Computed values

[r²SCAN] barium hexafluorostannate (space group Fm-3m, cubic): cell volume = 757.4 Å³, number of formula units Z = 4
[PET-MAD-S 1.6 (machine-learned potential)] rock-salt indium monoarsenide (space group Fm-3m, cubic): cell volume (Z = 4) = 183.8 Å³
[r²SCAN] Ta3SiS6 (space group P63/mcm): cell volume = 374.2 Å³, number of atoms in the cell = 20, volume per atom = 18.71 Å³
[GGA-PBEsol] barium hexafluoropalladate(IV) (space group Fm-3m, cubic): cell volume = 697.2 Å³, number of formula units Z = 4, volume per atom = 21.79 Å³
[r²SCAN] SrY2O4 (space group Pnma): cell volume = 409.6 Å³, number of formula units Z = 4
[HSE] calcium lanthanum nickel silicide (CaLaNi2Si4) (space group Amm2, orthorhombic): cell volume = 276.5 Å³, number of formula units Z = 2
[HSE] lanthanum hafnium platinum germanide (LaHfPt2Ge2) (space group P-3m1, trigonal): cell volume (6 atoms) = 119.6 Å³, volume per atom = 19.93 Å³
[r2SCAN+rVV10] V2CSe2 (space group R-3m, rhombohedral): cell volume (hexagonal axes) = 227.0 Å³, number of formula units Z = 3
[r²SCAN] Fr2MoAgI6 (space group Fm-3m): cell volume (40 atoms) = 1629 Å³, volume per atom = 40.73 Å³
[r2SCAN+U] BaMn(BO3)2 (space group R-3, rhombohedral): cell volume (hexagonal axes, Z = 3) = 353.7 Å³
[HSE] magnesium titanium nitride (MgTiN2) (space group P2/c, monoclinic): cell volume (8 atoms) = 77.60 Å³, volume per atom = 9.700 Å³
[SevenNet-l3i5 (machine-learned potential)] Ag2Pd2SbAs (space group P4mm, tetragonal): cell volume = 111.9 Å³, number of formula units Z = 1
[HSE] magnesium mercury zinc selenide (Mg2HgZn3Se6) (space group P3m1, trigonal): cell volume (12 atoms) = 302.9 Å³
[r²SCAN] VTaO4 (space group P-4m2): cell volume (6 atoms) = 59.90 Å³
[WC] copper thallium sulfide (CuTlS2) (space group P-4m2, tetragonal): cell volume (Z = 1) = 89.19 Å³
[PET-OMat-S (machine-learned potential)] magnesium cadmium selenide (MgCdSe2) (space group R3m, rhombohedral): cell volume (hexagonal axes) = 340.7 Å³, number of formula units Z = 3
[HSE] MgTa3B8 (space group P6/mmm): cell volume (12 atoms) = 110.5 Å³
[GGA-PBEsol] SrAu2Ga2 (space group P4/nmm): cell volume = 208.9 Å³, number of formula units Z = 2, volume per atom = 20.89 Å³
[MACE-MPA-0 (machine-learned potential)] ScZr3Al2 intermetallic (space group P-4m2, tetragonal): cell volume (6 atoms) = 129.4 Å³, volume per atom = 21.56 Å³
[PET-OMat-S (machine-learned potential)] YScTl2Se4 (space group P2/m): cell volume (Z = 1) = 224.6 Å³
[GGA-PBEsol] Ga7AlP6Sb2 (space group Pm, monoclinic): cell volume = 352.9 Å³, number of formula units Z = 1, volume per atom = 22.06 Å³
[PET-OMat-S (machine-learned potential)] Ni5CuIn2 intermetallic (space group R-3m, rhombohedral): cell volume (hexagonal axes) = 316.2 Å³, number of formula units Z = 3, volume per atom = 13.18 Å³
[GGA-PBEsol] ordered CuInS1.5Se0.5 (space group C2, monoclinic): cell volume (16 atoms) = 345.4 Å³
[GGA-PBEsol] tin germanide (SnGe) (space group P-6m2, hexagonal): cell volume = 114.1 Å³, number of formula units Z = 2
[r²SCAN] tetragonal BaCu2S2: cell volume = 190.8 Å³, number of formula units Z = 2
[rev-vdW-DF2] platinum selenide (PtSe) (space group R-3m, rhombohedral): cell volume (hexagonal axes) = 238.3 Å³, number of atoms in the cell = 12, volume per atom = 19.86 Å³
[r2SCAN+rVV10] cesium thulium telluride (CsTm5Te8) (space group C2/m, monoclinic): cell volume = 981.1 Å³, number of atoms in the cell = 28, volume per atom = 35.04 Å³
[r²SCAN] Ce2O2Se (space group Pnnm): cell volume = 198.4 Å³, number of atoms in the cell = 10
[r²SCAN] zirconium zinc nitride (Zr2ZnN) (space group P63/mmc, hexagonal): cell volume (8 atoms) = 130.4 Å³
[r²SCAN] tin carbide (Sn4C) (space group I41/a, tetragonal): cell volume = 527.4 Å³, number of formula units Z = 4
[vdW-DF-cx] NbTaAl10 intermetallic (space group P312, trigonal): cell volume = 193.7 Å³, number of formula units Z = 1
[PET-OMat-S (machine-learned potential)] CoPdNi5 (space group R3m): cell volume (hexagonal axes) = 242.7 Å³, number of atoms in the cell = 21, volume per atom = 11.56 Å³